Computed values

Hf2PdSb3 [P-4m2], dilute As solute / r²SCAN (remark: it replaces Pd; with a chemical potential of -1.09 eV for the replaced atom) / solution energy relative to the elemental solute -1.77 eV